With r²SCAN+rVV10, we obtain for Th₄GeAsTe₂ (P2/m) an electric field gradient (EFG) Vzz at germanium nuclei of 2.00 ×10²¹ V/m², a Ge quadrupolar asymmetry parameter ηQ of 0.20, a size of the Ge NMR quadrupolar coupling CQ of 9.49 MHz, a Ge NQR frequency ν_NQR (highest line) of 1.58 MHz, an electric field gradient (EFG) Vzz at arsenic nuclei of 1.77 ×10²¹ V/m² and an As quadrupolar asymmetry parameter ηQ of 0.34.

Calculations on Y₂MnPdO₆ (P2₁/c) with r²SCAN+U yield an electric field gradient (EFG) Vzz at yttrium nuclei of -8.31 ×10²¹ V/m², an Y quadrupolar asymmetry parameter ηQ of 0.62, an electric field gradient (EFG) Vzz at manganese nuclei of 1.25 ×10²¹ V/m², a Mn quadrupolar asymmetry parameter ηQ of 0.44, a size of the Mn NMR quadrupolar coupling CQ of 9.95 MHz and a Mn NQR frequency ν_NQR (highest line) of 2.88 MHz.

With r2SCAN meta-GGA, we obtain for BaLaAu2 (Pmn21) an electric field gradient (EFG) Vzz at barium nuclei of -7.34 ×10²¹ V/m², a Ba quadrupolar asymmetry parameter ηQ of 0.82, a size of the Ba NMR quadrupolar coupling CQ of 41.9 MHz, a Ba NQR frequency ν_NQR (highest line) of 23.2 MHz and an electric field gradient (EFG) Vzz at lanthanum nuclei of 9.36 ×10²¹ V/m².

With r²SCAN+U, we obtain for BaYPuO₆ (P3̄1c) an electric field gradient (EFG) Vzz at barium nuclei of -2.57 ×10²¹ V/m², a Ba quadrupolar asymmetry parameter ηQ of 0.00, a size of the Ba NMR quadrupolar coupling CQ of 14.7 MHz, a Ba NQR frequency ν_NQR (highest line) of 7.34 MHz, an electric field gradient (EFG) Vzz at yttrium nuclei of 7.64 ×10²¹ V/m² and an Y quadrupolar asymmetry parameter ηQ of 0.00.

With r²SCAN+rVV10, we obtain for Rb₂YGaBr₆ (P2₁/c) an electric field gradient (EFG) Vzz at gallium nuclei of 0.73 ×10²¹ V/m², a Ga quadrupolar asymmetry parameter ηQ of 0.32, a size of the Ga NMR quadrupolar coupling CQ of 3.02 MHz and a Ga NQR frequency ν_NQR (highest line) of 1.54 MHz.

Calculations on YSc₂Pd₂ (P4/mbm) with r2SCAN meta-GGA yield an electric field gradient (EFG) Vzz at palladium nuclei of -8.34 ×10²¹ V/m², a Pd quadrupolar asymmetry parameter ηQ of 0.90, a size of the Pd NMR quadrupolar coupling CQ of 133 MHz and a Pd NQR frequency ν_NQR (highest line) of 35.8 MHz.

Calculations on Ba₂NiIrIn₄ (Amm2) with r2SCAN meta-GGA yield an electric field gradient (EFG) Vzz at nickel nuclei of 2.25 ×10²¹ V/m², a Ni quadrupolar asymmetry parameter ηQ of 0.68, a size of the Ni NMR quadrupolar coupling CQ of 8.82 MHz and a Ni NQR frequency ν_NQR (highest line) of 4.74 MHz.

With r2SCAN meta-GGA, we obtain for Ra2InSbO6 (Fm-3m) an electric field gradient (EFG) Vzz at radium nuclei of 0.00 ×10²¹ V/m², an electric field gradient (EFG) Vzz at indium nuclei of 0.00 ×10²¹ V/m², an electric field gradient (EFG) Vzz at antimony nuclei of 0.00 ×10²¹ V/m², an electric field gradient (EFG) Vzz at oxygen nuclei of 12.0 ×10²¹ V/m², an O quadrupolar asymmetry parameter ηQ of 0.00 and a size of the O NMR quadrupolar coupling CQ of 7.42 MHz.

With r2SCAN meta-GGA, we obtain for Ru2MoSi (P4/mmm) an electric field gradient (EFG) Vzz at ruthenium nuclei of 1.44 ×10²¹ V/m², a Ru quadrupolar asymmetry parameter ηQ of 0.00, a size of the Ru NMR quadrupolar coupling CQ of 16.0 MHz, a Ru NQR frequency ν_NQR (highest line) of 4.79 MHz, an electric field gradient (EFG) Vzz at molybdenum nuclei of 5.25 ×10²¹ V/m² and a Mo quadrupolar asymmetry parameter ηQ of 0.00.

Calculations on KAg(NO₃)₂ (P2₁/c) with r2SCAN meta-GGA yield an electric field gradient (EFG) Vzz at potassium nuclei of 1.24 ×10²¹ V/m², a K quadrupolar asymmetry parameter ηQ of 0.55, a size of the K NMR quadrupolar coupling CQ of 1.80 MHz, a K NQR frequency ν_NQR (highest line) of 0.945 MHz, an electric field gradient (EFG) Vzz at silver nuclei of -5.40 ×10²¹ V/m² and an Ag quadrupolar asymmetry parameter ηQ of 0.92.

Calculations on NpRh3 (Pm-3m) with r2SCAN meta-GGA yield an electric field gradient (EFG) Vzz at rhodium nuclei of -7.63 ×10²¹ V/m² and a Rh quadrupolar asymmetry parameter ηQ of 0.00.

With r²SCAN+rVV10, we obtain for KCaBiCl6 (P-31c) an electric field gradient (EFG) Vzz at chlorine nuclei of 8.30 ×10²¹ V/m², a Cl quadrupolar asymmetry parameter ηQ of 0.50, a size of the Cl NMR quadrupolar coupling CQ of 16.4 MHz and a Cl NQR frequency ν_NQR (highest line) of 8.53 MHz.